rVV10 predicts that hexagonal MoWS₄ in No. 187 has a cell volume of 111.4 Å³, a number of formula units Z of 1 and a volume per atom of 18.57 Å³.
r2SCAN gives orthorhombic InTi₃O in No. 63 a cell volume of 297.4 Å³, a number of formula units Z of 4 and a volume per atom of 14.87 Å³.
PET-OMat-S (machine-learned potential) predicts that orthorhombic AlIn₄As₃Sb₂ in No. 44 has a cell volume of 619.2 Å³, a number of atoms in the cell of 20 and a volume per atom of 30.96 Å³.
r2SCAN predicts that tetragonal SrHF (strontium hydride fluoride) in No. 129 has a cell volume (6 atoms) of 85.50 Å³.
r²SCAN+rVV10 gives orthorhombic Co₄ZrHf₂Ge₂Si₂ in No. 71 a cell volume of 307.9 Å³ and a number of atoms in the cell of 22.
vdW-DF2 predicts that tetragonal Ca₂SeTe in No. 123 has a cell volume of 125.1 Å³, a number of atoms in the cell of 4 and a volume per atom of 31.28 Å³.
PBE predicts that Pd2AgSn in P-6m2 has a cell volume of 81.23 Å³ and a number of formula units Z of 1.
EAM (force field) predicts that dhcp cobalt in No. 194 has a cell volume (4 atoms) of 44.60 Å³.
PBEsol predicts that orthorhombic Pt₂Nb in No. 71 has a cell volume (Z = 2) of 93.09 Å³.
r2SCAN predicts that cubic RuMg₂H₆ in No. 225 has a cell volume of 288.3 Å³ and a number of atoms in the cell of 36.
r²SCAN+rVV10 predicts that trigonal NbSeS in No. 164 has a cell volume of 125.9 Å³ and a number of formula units Z of 2.
r²SCAN+U gives tetragonal CoBa₄O₅ in No. 99 a cell volume of 753.6 Å³ and a number of formula units Z of 4.